Calculated properties

Calculations on Hᵢ in AgIn₃P₂Te₂ [P4̄m2] with HSE06 yield a (0/1+) CTL above the VBM of 0.72 eV and a (0/1+) CTL below the CBM of 0.00 eV.
Calculations on Vac_Ca in Ca₂GeMg₂Si [P4mm] (on the 1a site, fractional coordinates 0, 0, 0) with HSE06 yield a (1-/0) CTL above the VBM of 0.01 eV, a (1-/0) CTL below the CBM of 0.48 eV, a (2-/1-) CTL above the VBM of 0.04 eV and a (2-/1-) CTL below the CBM of 0.45 eV.
Calculations on Al_Zr in O₆Pb₂TiZr [P4mm] with HSE06 yield a (1-/1+) CTL above the VBM of 0.37 eV and a (1-/1+) CTL below the CBM of 3.11 eV.
Calculations on the Vac_P-Be_In complex in zinc blende InP [F4̄3m] with HSE06 yield a (0/2+) CTL above the VBM of 0.55 eV and a (0/2+) CTL below the CBM of 0.80 eV.
Calculations on Ga on Si's site in amorphous Si4O5N2 (mean over sites) with HSE06 (remark: this method failed its lab check in oxides; a learned potential made the glass; HSE06 spreads holes too much in silica; often metastable; the carrier often lies away from the defect) yield a (2-/1-) CTL above the VBM of 5.39 eV and a (2-/1-) CTL below the CBM of 0.07 eV.
With r2SCAN with HSE06 band edges, we obtain for Ga vacancy in Sr2ScGaS5 [Cmc21] a (3-/2-) CTL above the VBM of 1.94 eV and a (3-/2-) CTL below the CBM of 0.99 eV.
Calculations on Cd on Ag's site in AgCd2InSe4 [I-42m] with HSE06 yield a (0/1+) CTL above the VBM of 1.18 eV and a (0/1+) CTL below the CBM of 0.01 eV.
With HSE06, we obtain for Mg_Ge in ilmenite-type GeMgO₃ (remark: further charges may be stable) a (2-/1-) CTL above the VBM of 1.78 eV and a (2-/1-) CTL below the CBM of 4.16 eV.
Calculations on interstitial H in CuNb13O33 [C2/m] with HSE06 (remark: By its imaginary polar vibration the perfect crystal would distort at 0 K, and these numbers are for the undistorted form) yield a (0/1+) CTL above the VBM of 1.97 eV and a (0/1+) CTL below the CBM of 0.00 eV.
With r2SCAN+rVV10 with HSE06 band edges, we obtain for Li on Cd's site in CaCdSn2Se4 [P2/m] (remark: Its formation energy is below zero at every Fermi level, so either the crystal takes up this defect in bulk, or a competing phase that would limit it isn't listed) a (1-/0) CTL above the VBM of 0.00 eV and a (1-/0) CTL below the CBM of 0.27 eV.
With r2SCAN with HSE06 band edges, we obtain for La_Nb in scheelite LaNbO₄ (remark: further charges may be stable) a (1-/0) CTL above the VBM of 1.30 eV and a (1-/0) CTL below the CBM of 4.48 eV.
With r2SCAN with HSE06 band edges, we obtain for Vac_Sr in matlockite-type ClFSr [P4/nmm] a (1+/2+) CTL above the VBM of 0.66 eV, a (1+/2+) CTL below the CBM of 6.71 eV, a (0/1+) CTL above the VBM of 0.78 eV, a (0/1+) CTL below the CBM of 6.59 eV, a (2-/0) CTL above the VBM of 1.64 eV and a (2-/0) CTL below the CBM of 5.73 eV.
With r2SCAN with HSE06 band edges, we obtain for Oᵢ in O₂₀Sn₇Ti₃ [Cmmm] (remark: further charges may be stable) a (2-/0) CTL above the VBM of 2.54 eV and a (2-/0) CTL below the CBM of 1.16 eV.
Calculations on Hᵢ in zinc blende CdSe with HSE06 yield a (0/1+) CTL above the VBM of 1.51 eV and a (0/1+) CTL below the CBM of 0.01 eV.
Calculations on La vacancy in KNaLaNbO5 [P4/nmm] with r2SCAN with HSE06 band edges yield a (1+/2+) CTL above the VBM of 0.85 eV, a (1+/2+) CTL below the CBM of 4.22 eV, a (0/1+) CTL above the VBM of 0.96 eV, a (0/1+) CTL below the CBM of 4.11 eV, a (3-/2-) CTL above the VBM of 2.03 eV and a (3-/2-) CTL below the CBM of 3.04 eV.
With HSE06, we obtain for Na_Y in FNaO₄PY [C2/m] (remark: further charges may be stable) a (2-/1-) CTL above the VBM of 1.42 eV and a (2-/1-) CTL below the CBM of 6.10 eV.
Calculations on Cl_O in NNaO [P2₁/c] (atomic position 4e: 0.03, 0.15, 0.86) with HSE06 yield a (0/1+) CTL above the VBM of 1.54 eV, a (0/1+) CTL below the CBM of 3.36 eV, a (1-/0) CTL above the VBM of 2.94 eV and a (1-/0) CTL below the CBM of 1.95 eV.
Calculations on S_O in O₆P₂Pt [Pmna] (on the 8i (0.11, 0.26, 0.83) site) with r2SCAN with HSE06 band edges yield a (0/1+) CTL above the VBM of 0.51 eV and a (0/1+) CTL below the CBM of 3.88 eV.
With r2SCAN+rVV10 with HSE06 band edges, we obtain for Vac_In in γ-InSe (on the 3a site, fractional coordinates 0, 0, 0) (remark: further charges may be stable) a (1-/0) CTL above the VBM of 0.04 eV and a (1-/0) CTL below the CBM of 1.11 eV.
Calculations on Ti_Zn in GaInO₄Zn [R3m] with DD-RSH-CAM (remark: further charges may be stable) yield a (1+/2+) CTL above the VBM of 3.76 eV.
Calculations on S on O's site next to a vacancy of Hf in monoclinic HfO2 [P21/c] with HSE06 (remark: S_O–v_Hf can rearrange into a lower defect) yield a (4-/2-) CTL above the VBM of 3.44 eV and a (4-/2-) CTL below the CBM of 2.25 eV.
Calculations on Vac_In in InScTe₃ [Cmc2₁] with r2SCAN+rVV10 with HSE06 band edges (remark: further charges may be stable) yield a (1-/1+) CTL above the VBM of 0.23 eV, a (1-/1+) CTL below the CBM of 0.93 eV, a (2-/1-) CTL above the VBM of 0.54 eV, a (2-/1-) CTL below the CBM of 0.62 eV, a (3-/2-) CTL above the VBM of 0.71 eV and a (3-/2-) CTL below the CBM of 0.45 eV.
Calculations on Seᵢ in NaSe₂Sm [R3̄m] with HSE06 (remark: further charges may be stable; 4f levels left out) yield a (0/2+) CTL above the VBM of 0.39 eV, a (0/2+) CTL below the CBM of 2.15 eV, a (2-/0) CTL above the VBM of 2.46 eV and a (2-/0) CTL below the CBM of 0.08 eV.
With DD-RSH-CAM, we obtain for Vac_Ge in Ca₇Ge₃H₃Li [Pnma] (Wyckoff 4c, x = 0.39, y = 0.25, z = 0.42) (remark: further charges may be stable) a (2+/3+) CTL above the VBM of 0.05 eV, a (2+/3+) CTL below the CBM of 1.19 eV, a (1+/2+) CTL above the VBM of 1.19 eV, a (1+/2+) CTL below the CBM of 0.05 eV, a (0/1+) CTL above the VBM of 1.23 eV and a (0/1+) CTL below the CBM of 0.01 eV.